Calculated properties

La2ScPt3Ga4 (P-4m2, #115) by r2SCAN meta-GGA => states at Fermi level with spin-orbit coupling 0.61 per eV per atom
C17H17NO5 (P-1, #2) by r2SCAN+rVV10 shifted to the HSE06 gap => onset of direct absorption at 1 per μm 4.11 eV, calculated onset above band gap 0.03 eV, onset of direct absorption at 10 per μm 4.16 eV, direct absorption at 589 nm 0.00 per μm, efficiency of an ideal solar cell 0.5 μm thick by direct absorption 0.0 %
Cs2RbCr2Cl7 (I4/mmm, #139) by r2SCAN+U+rVV10 => field gradient's asymmetry (Cr) 0.00, quadrupole coupling size (Cr) 3.85 MHz, highest NQR line (Cr) 1.92 MHz
V6O5F19 (P1, #1) by r2SCAN+U+rVV10 => mean Bader basin volume (V) 6.4 Å³, mean Bader basin volume (O) 13.7 Å³, mean Bader basin volume (F) 13.2 Å³
Mg4TeSe2S (P-4m2, #115) by r2SCAN+rVV10 (remark: without LO-TO splitting) => highest zone-center phonon 345 cm⁻¹
Hf2Pd3In(10-10) (P-3m1, #164), 12.0 Å thick layer by SevenNet-0 (machine-learned potential) => surface energy 1.15 J/m²
RbCdNpTe3 (P21/m, #11) by r2SCAN+rVV10 => mean Bader charge (Rb) 0.80 e, mean Bader charge (Cd) 0.50 e, mean Bader charge (Np) 1.66 e, mean Bader charge (Te) -0.99 e
HfAuIn (I4/mmm, #139) by r2SCAN meta-GGA => calculated band gap 0.00 eV
Pd2In2Bi (P4/mbm, #127) by r2SCAN meta-GGA => electrons per atom (filled shells, Pd 4d) 9.4, band centre from the Fermi level (filled shells, Pd 4d) -3.27 eV, electrons per atom (filled shells, In 5s) 1.1, band centre from the Fermi level (filled shells, In 5s) -5.93 eV, electrons per atom (filled shells, In 5p) 2.0, band centre from the Fermi level (filled shells, In 5p) -3.76 eV
AgSc5Te8 (F-43m, #216), evaluated at temperature T = 300 K by r2SCAN+rVV10 => frequency below which heat is carried in 100 nm grains (50%) 32 cm-1, frequency below which heat is carried in 100 nm grains (90%) 80 cm-1
cubic scandia (Ia-3, #206), W interstitial by HSE06 hybrid DFT (remark: further charges may be stable) => emission width at 300 K (hole capture at charge +2) 0.61 eV
YCo2Ge2 (I4/mmm, #139) by r2SCAN meta-GGA => mean phonon frequency (Y) 132 cm-1, mean phonon frequency (Co) 209 cm-1, mean phonon frequency (Ge) 197 cm-1
YScO2S (P4mm) by PET-OMat-S (machine-learned potential) (remark: without LO-TO splitting) => highest zone-center phonon 551 cm⁻¹
ZnRuO4 (P2/c, #13) by r2SCAN meta-GGA => magnetic moment 0.00 μB per atom
MoSe2 monolayer supported on Ru (0001) by r2SCAN+rVV10 => unrelaxed work of separation 1.489 J/m², spacing 2.401 Å, work function of the contact 5.070 eV, change of vacuum level on adding the sheet -0.492 eV
Mg3CuAu4 (P4/mmm, #123) by r2SCAN meta-GGA => absorption of a small sphere in water (400 to 700 nm) 14 μm²/μm³, absorption of a small sphere in water (700 to 1350 nm) 2.0 μm²/μm³